{"formula": "Ba2ScInS5", "sg": "Cmc2_1", "case": "n-type conduction", "xc": "r2SCAN+SOC", "S at carrier concentration 1e+18 cm⁻³ and T = 900 K [μV K⁻¹]": -614, "S at carrier concentration 1e+19 cm⁻³ and T = 900 K [μV K⁻¹]": -416, "S at carrier concentration 1e+20 cm⁻³ and T = 900 K [μV K⁻¹]": -225, "S at carrier concentration 1e+21 cm⁻³ and T = 900 K [μV K⁻¹]": -64}
{"formula": "CuBC4N4 (copper(I) tetracyanoborate)", "sg": "P-43m", "xc": "r2SCAN", "energy spacing of the two uppermost valence bands [eV]": 0.00}
{"formula": "Ca8Al2Sn", "sg": "Immm", "xc": "r2SCAN", "Bader volume averaged over Ca sites [Å³]": 18.8, "Bader volume averaged over Al sites [Å³]": 65.2, "Bader volume averaged over Sn sites [Å³]": 65.8}
{"formula": "Bi2(SeO3)2(SeO4)", "sg": "C2/c", "case": "V_Se, Wyckoff site 8f, x = 0.13, y = 0.43, z = 0.47, chemical potentials fixed by the decomposition phases", "xc": "r2SCAN with HSE06 band edges", "remark": "further charges may be stable", "formation energy at the VBM for charge state +2 [eV]": 0.75, "formation energy at the VBM for charge state +1 [eV]": 1.14, "formation energy at the VBM for charge state -1 [eV]": 5.13, "formation energy at the VBM for charge state -2 [eV]": 7.04}
{"formula": "Co(O2)F2", "sg": "P2/c", "xc": "r2SCAN+U+rVV10", "electron mass parallel to the c-axis [m_0]": 7.7}
{"formula": "La4GeBi", "sg": "C2/c", "xc": "r2SCAN", "Bader volume averaged over La sites [Å³]": 30.8, "Bader volume averaged over Ge sites [Å³]": 29.6, "Bader volume averaged over Bi sites [Å³]": 43.8}
{"formula": "amorphous 94SiO2·6MgO", "xc": "r2SCAN", "remark": "a learned potential made the glass", "ε(0)": 3.97}
{"formula": "Ba12Zn11PdZr2S28", "sg": "Fmm2", "xc": "HSEsol", "calculated minimum direct energy gap [eV]": 1.61, "D_calc [g cm⁻³]": 4.60}
{"formula": "MgHg4S5", "sg": "I-4m2", "xc": "r2SCAN+rVV10 shifted to the HSE06 gap", "calculated E_onset − Eg [eV]": 0.02, "photon energy at which the direct absorption coefficient reaches 10 μm⁻¹ [eV]": 2.46, "direct absorption coefficient at 589 nm [per μm]": 9.9, "ideal solar conversion efficiency of a 0.5 micron thick PV cell without phonon-assisted absorption [%]": 30.1}
{"formula": "Li2NiSn", "sg": "F-43m", "xc": "r2SCAN", "volume per atom [Å³/atom]": 14.4}
{"formula": "ScPaVO6", "sg": "C2", "xc": "r2SCAN", "electron DOS effective mass [m_0]": 12, "NC (300 K) [cm⁻³]": 1.1e+21, "CB1–CB2 separation within the CBM spin channel [eV]": 0.00, "energy of the opposite-spin conduction band minimum above the CBM [eV]": 0.58, "hole effective mass [m_0]": 10, "valence-band density-of-states effective mass [m_0]": 8.5}
{"formula": "Sn5O6", "sg": "P21/c", "xc": "r2SCAN+rVV10", "number of electrons in occupied 5s states per Sn atom": 1.3, "occupied Sn 5s band center relative to the valence band maximum [eV]": -5.05, "number of electrons in occupied 5p states per Sn atom": 1.2, "occupied Sn 5p band center relative to the valence band maximum [eV]": -3.66, "number of electrons in occupied 2p states per O atom": 5.0, "occupied O 2p band center relative to the valence band maximum [eV]": -3.91}